Tl2GeI2Cl2 (No. 139) by r2SCAN+rVV10 -> energy above hull 17 meV/atom, cohesive energy 2.88 eV/atom, density 5.80 g/cm³, formation energy with spin-orbit coupling -0.777 eV/atom
KSbO5H4 (No. 2) by DFT (r2SCAN) -> energy above hull 0.0 meV/atom, cohesive energy 3.85 eV/atom, density 3.46 g/cm³, formation energy with spin-orbit coupling -1.394 eV/atom
CsTlTcCl6 (P-31c) by r2SCAN+rVV10 -> energy above hull 118 meV/atom, cohesive energy 3.36 eV/atom, density 3.60 g/cm³, formation energy with spin-orbit coupling -1.376 eV/atom
Ca8Bi5I (I-4) by r2SCAN+rVV10 -> energy above hull 0.0 meV/atom, cohesive energy 3.45 eV/atom, density 5.56 g/cm³, formation energy with spin-orbit coupling -1.144 eV/atom
C6H2BrF3 (No. 7) by r2SCAN+rVV10 -> energy above hull 290 meV/atom, cohesive energy 5.07 eV/atom, density 2.35 g/cm³
ferric titanate (Fe2TiO5) (No. 36) by r2SCAN+U -> energy above hull 19 meV/atom, density 4.35 g/cm³ [experiment: Fe2TiO5 (pseudobrookite, Cmcm): density = 4.36 g/cm³ (from X-ray cell)]
Li5ReO5 (C2/m) by DFT (r2SCAN) -> energy above hull 41 meV/atom, cohesive energy 4.71 eV/atom, density 4.86 g/cm³, formation energy with spin-orbit coupling -2.015 eV/atom
MnMg14CaO16 (No. 123) by r2SCAN+U -> energy above hull 43 meV/atom, density 3.68 g/cm³
Ga3FeLa4O12 (No. 2) by r2SCAN+U -> energy above hull 8 meV/atom, density 7.06 g/cm³
NaIn(PO4)F (C2/c) by DFT (r2SCAN) -> energy above hull 0.0 meV/atom, cohesive energy 4.83 eV/atom, density 4.16 g/cm³
LaTl2KCl6 (No. 14) by r2SCAN+rVV10 -> energy above hull 59 meV/atom, cohesive energy 3.83 eV/atom, density 4.17 g/cm³, formation energy with spin-orbit coupling -2.020 eV/atom
Ti8Pb8O23 (No. 6) by r2SCAN+U -> energy above hull 69 meV/atom, density 7.68 g/cm³, formation energy with spin-orbit coupling -2.412 eV/atom